PET-MAD-S 1.6+D3(BJ) (machine-learned potential) run on BiSbTe3 (R3m) finished: unit cell volume (hexagonal axes, Z = 3) = 508.8 Å³